DFT results

Crystal; Theory; Calculated band gap of In0.25Al0.75N [eV]; Calculated band gap of Al0.25Ga0.75N [eV]
In0.25Al0.75N/Al0.25Ga0.75N on GaN(10−10); HSE06+SOC; 3.597; 3.620